Crystal; Space group; Theory; Absorptive part ε2 of the interband dielectric function averaged from 800 to 2500 nm
Mo₂Fe₃Ge; #166; r2SCAN; 47
LaCu4AsP2; P4/nmm; r2SCAN; 8.8
Y₄C₂SbS; #187; r2SCAN; 11
ordered Hf₀.₂Ti₀.₈Fe; #123; r2SCAN; 20
RhPdPtCu; #99; r2SCAN; 65
Nb2Se3; P21/m; r2SCAN; 16
MnTeS; #156; r2SCAN+rVV10; 16
V₃Cr₂Mn; #123; r2SCAN; 23
Pd₃AuAl₄; #146; r2SCAN; 23
BaSrIr2; Amm2; r2SCAN; 15
Pd₃PtAg₃; #148; r2SCAN; 46
MnPdAu2; P4/mmm; r2SCAN; 36
Rh2AuGa; P4/mmm; r2SCAN; 29
PtZnGa; P42/mmc; r2SCAN; 40
V₄MnFe₃; #123; r2SCAN; 35
TaNbGe; #69; r2SCAN; 35
Hf₃O; #182; r2SCAN; 27
Ba₂Pd₆SbP; #166; r2SCAN; 20
La₂NiPdGe₄; #38; r2SCAN; 26
Zr5Si3; I4/mcm; r2SCAN; 37
Ba₃Ge₂N₂; #11; r2SCAN+rVV10; 1.2
Sr₂Ga₂Ge; #12; r2SCAN; 19
Y4Ni11In20; C2/m; r2SCAN; 38
YIrPdGe2; I-4m2; r2SCAN; 36
ScAl₂Sn; #139; r2SCAN; 31
SrCu2Al3; Cmcm; r2SCAN; 29